| compound | space group | theory | result |
|---|---|---|---|
| CuNbO3 | P21/c | r2SCAN meta-GGA | elastic constant (C11) 252 GPa; elastic constant (C12) 172 GPa; elastic constant (C13) 150 GPa; elastic constant (C22) 285 GPa; elastic constant (C23) 146 GPa; elastic constant (C33) 226 GPa |
| cubic MgHfPdAg | F-43m | r2SCAN meta-GGA | mean Bader charge (Mg) 1.57 e; mean Bader charge (Hf) 1.61 e; mean Bader charge (Pd) -1.82 e; mean Bader charge (Ag) -1.36 e |
| orthorhombic HfCuAl | Imma | r2SCAN meta-GGA | elastic constant (C44) 85.8 GPa; elastic constant (C55) 79.8 GPa; elastic constant (C66) 84.1 GPa |
| NaScO2 | R-3m | HSE06 hybrid DFT | computed band gap 3.33 eV |
| triclinic BiTeSe4 | P-1 | r2SCAN+D3(BJ) | density of states within about 0.4 eV of the Fermi level 0.458 states/eV per atom |
| CsGeAt3 | R3m | r2SCAN+rVV10 | mean electron mass 0.22 m_e |
| Zr2Ru3In | P4/mmm | r2SCAN meta-GGA | bulk modulus 188 GPa |
| rhombohedral Li4SrAs2 | R-3m | r2SCAN meta-GGA | mean electron mass 0.43 m_e |